First-principles data

We ran PBEsol+DMFT on Ti2Al3 in #83 and found that its theoretical band gap E_g is 0.00 eV.
We ran HSE on Cs2RhOCl5 in #63 and found that its theoretical band gap E_g is 2.62 eV.
We ran TPSS on Pt2In in #194 (-1% (0001) biaxial strain) and found that its theoretical band gap E_g is 0.00 eV.
When Rb2NbSBr5 in I4mm is calculated with r2SCAN+rVV10, the theoretical band gap E_g is 1.42 eV.
We ran HISS on the (100) surface of Ti4Co in I4/m (7.0 Å film) and found that its theoretical band gap E_g is 0.00 eV.
We ran HSE on Hf3PTe3 in #214 and found that its theoretical band gap E_g is 0.08 eV.
When SrPdSiGe2 in #42 is calculated with HSE12+SOC, the theoretical band gap E_g is 0.00 eV.
When HgSbP in #160 (fixed HgAsP cell) is calculated with LDA, the theoretical band gap E_g is 0.00 eV.
When CaTe2 in #205 is calculated with HSE, the theoretical band gap E_g is 2.63 eV.
When Sc5Ru6Al in #71 is calculated with r²SCAN, the theoretical band gap E_g is 0.00 eV.
We ran HSE on AlV3O6 in C2 and found that its theoretical band gap E_g is 1.38 eV.
When ordered MgSe0.8Te0.2 in #160 is calculated with HSE, the theoretical band gap E_g is 2.39 eV.
We ran HSE on Hf11N12 in #2 and found that its theoretical band gap E_g is 0.00 eV.
We ran HSE on Ca3PtBi2 in #62 and found that its theoretical band gap E_g is 0.23 eV.
We ran HSE on C6H8N10S2Zn in #2 and found that its theoretical band gap E_g is 4.46 eV.
We ran HSE on Cs6PbSe4 in #186 and found that its theoretical band gap E_g is 2.41 eV.